Formula; Symmetry; Method; Unit-cell volume [Å³]; Number of atoms in the cell; Volume per atom [Å³]
Ba2ReTcO6; Fm-3m; hybrid DFT (HSE06); 521.6; 40; 13.04